First-principles data

r2SCAN+rVV10 run on RuTlBr6 [#12] finished: net magnetization = 0.00 μB/atom
r2SCAN+rVV10 run on InSb2Te [#164] finished: density = 5.93 g/cc, energy above the convex hull of competing phases = 27 meV atom⁻¹, cohesion energy = 2.88 eV atom⁻¹, Fermi-level density of states = 0.09 per eV per atom
r2SCAN run on LiAg2F4 [Fddd] finished: saturation magnetization = 0.12 T, spin polarization of the density of states at the Fermi level = -100 %
r2SCAN run on Nb3TiZr3N8 [#166] finished: unscreened free-electron (Drude) plasma energy = 5.14 eV, lowest of the three principal unscreened plasma energies = 4.41 eV, lowest bulk plasmon energy = 2.51 eV, energy width of the transparent range above the plasmon = 0.00 eV, Q_LSP (−ε′/ε″) at 633 nm = 1.7, total solar absorptance of an opaque surface = 33 %
HSE06 run on strontium metavanadate [#12], substitutional Cr on the vanadium site (Cr_V) (remark: The perfect crystal gains by a distortion that a defect or a carrier set off in another calculation, so it is probably unstable at 0 K, and these numbers are for the undistorted form) finished: (1+/0) defect level above the top of the valence band = 1.48 eV, (1+/0) defect level below the bottom of the conduction band = 2.52 eV, (0/1−) defect level above the top of the valence band = 2.58 eV, (0/1−) defect level below the bottom of the conduction band = 1.41 eV
r2SCAN+U run on NiMn2Ti3P6O24 [#146] finished: shear modulus = 60.0 GPa, Young's modulus of elasticity = 156 GPa, lateral contraction ratio ν = 0.30, density = 3.30 g/cc, bulk modulus = 132 GPa, universal anisotropy factor A_U = 0.06
r2SCAN+rVV10 with HSE06 band edges run on F-43m BN(110) on Pnma P2O5(100) finished: valence band offset (BN relative to P2O5) = 4.10 eV, conduction band offset (BN relative to P2O5) = 2.29 eV
r2SCAN with HSE06 band edges run on wurtz-kesterite ZnAg2SiS4, Si vacancy (V_Si), at the chemical potential limit most favorable to the defect (remark: further charges may be stable) finished: formation energy (charge -3, Fermi level at VBM) = 8.61 eV, formation energy (charge -4, Fermi level at VBM) = 11.47 eV
r2SCAN run on Ga2Ir3Mg [#123] finished: Ga quadrupolar coupling constant C_Q (absolute value) = 2.27 MHz, Ga NQR frequency ν_NQR (highest line) = 1.13 MHz
r2SCAN run on ZnMg2LaP3 [#194], T = 600 K finished: κ_ph = 4.0 W m-1 K-1, lattice thermal conductivity κ_pure of isotopically pure material = 4.0 W m-1 K-1, lattice thermal conductivity at a crystallite size of 100 nm = 2.8 W m-1 K-1, phononic thermal diffusivity = 2.2 mm²/s, isochoric heat capacity Cv = 1.78 MJ/(m³ K), C_v-weighted anharmonic phonon linewidth as % of frequency = 2.9
HSE06 run on VTiO4 [#8] finished: calculated energy gap = 2.50 eV
HSE06+D3 run on silver(I) tricyanomethanide [#46] finished: calculated energy gap = 4.87 eV
r2SCAN run on CuBaSi3 [#107] finished: shear modulus = 52.5 GPa, Young's modulus of elasticity = 126 GPa, lateral contraction ratio ν = 0.20, density = 4.89 g/cc, bulk modulus = 70.2 GPa, universal anisotropy factor A_U = 0.46
r2SCAN+rVV10 run on Ba2H2Se [P-3m1], at 300 K finished: percentage ratio of third-order to harmonic forces under classical thermal sampling = 22, 100 × τ_4ph⁻¹/τ_total⁻¹ for heat-carrying modes = 9, tunnelling contribution as a percentage of thermal conductivity = 1
r2SCAN run on TaTiScO6 [#102] finished: atomisation energy per atom including spin-orbit effects = 7.09 eV atom⁻¹
r2SCAN+rVV10 run on RhMn [#221] finished: net magnetization = 2.06 μB/atom
HSE06 run on IrMoZrHf [#216], (110) face, thickness t = 6.9 Å (remark: doubtful: it includes the strain energy of another functional's geometry) finished: E_surf = 2.59 J/m2
r2SCAN+rVV10 shifted to the HSE06 gap run on N2H3I3 [P21/m] finished: calculated excess of the optical onset over the energy gap = 0.32 eV, energy at which direct absorption first reaches 10 per micrometre = 2.27 eV, direct contribution to the absorption coefficient at 589 nm = 7.3 per μm, ideal PCE at 0.5 μm absorber thickness (direct transitions only) = 21.7 %
r2SCAN + spin-orbit coupling run on Zr2Ni2InSb [I-42d], electrons (remark: The undoped crystal's own electrons and holes change the coefficient by 10 μV/K or more up to 10¹⁸ per cm³ at 600 K and up to 10¹⁹ at 900 K, and the second set's often at heavier doping and lower temperature too. Those values hang on the gap, and on giving electrons and holes the same relaxation time. HSE06 gives these bands a gap of 0.58 eV) finished: S (600 K, doping 1e+18 cm⁻³) = -401 uV/K, S (600 K, doping 1e+19 cm⁻³) = -449 uV/K, S (600 K, doping 1e+20 cm⁻³) = -262 uV/K, S (600 K, doping 1e+21 cm⁻³) = -93 uV/K
r2SCAN+rVV10 run on TiN(100) (Fm-3m)/CaSe(100) (Fm-3m) (remark: this method failed a lab check: work of separation) finished: work of separation W_sep = 0.521 J/m2
HSE06 run on zinc orthosilicate-II, substitutional P on the Si site (P_Si) finished: (1+/0) defect level above the top of the valence band = 4.67 eV, (1+/0) defect level below the bottom of the conduction band = 0.06 eV
r2SCAN+rVV10 run on Si0.63Ge0.26Nb0.11O2.055 glass (remark: a learned potential made the glass; this method failed its lab check; its conductivities tend to be low) finished: Allen-Feldman thermal conductivity at 100 K = 0.413 W m-1 K-1, Allen-Feldman thermal conductivity at 150 K = 0.537 W m-1 K-1, Allen-Feldman thermal conductivity at 200 K = 0.616 W m-1 K-1, Allen-Feldman thermal conductivity at 250 K = 0.672 W m-1 K-1, Allen-Feldman thermal conductivity at 400 K = 0.771 W m-1 K-1, Allen-Feldman thermal conductivity at 500 K = 0.807 W m-1 K-1
r2SCAN+U run on praseodymium cuprate [#64] finished: EFG V_zz (Cu) = -12.8 ×10²¹ V/m², (V_xx − V_yy)/V_zz at the Cu site = 0.12, Cu quadrupolar coupling constant C_Q (absolute value) = 68.2 MHz, Cu NQR frequency ν_NQR (highest line) = 34.2 MHz
r2SCAN run on MnCa2N3 [#2] finished: effective hole mass along a direction 8 degrees from the crystallographic b axis = 1.3 m_0, effective mass of holes at 15° to the bc-plane normal = 2.6 m_0, hole effective mass m_h* at 3° from the (001) normal = 13 m_0